Calculated properties

| crystal | symmetry | functional | result |
|---|---|---|---|
| Ba4Bi3HgO12 | R-3c | r2SCAN+rVV10 | resistivity times mean free path 60.6 10⁻¹⁶ Ω m²; resistivity times mean free path, along the best axis 58.2 10⁻¹⁶ Ω m²; resistivity times mean free path, along the worst axis 61.9 10⁻¹⁶ Ω m²; spin polarisation of the current, negative for the minority spin 0.00 % |
| Ga2Fe9Ge3Te8 | P-6m2 | r2SCAN | resistivity times mean free path 32.2 10⁻¹⁶ Ω m²; resistivity times mean free path, along the best axis 21.7 10⁻¹⁶ Ω m²; spin polarisation of the current, negative for the minority spin 62 % |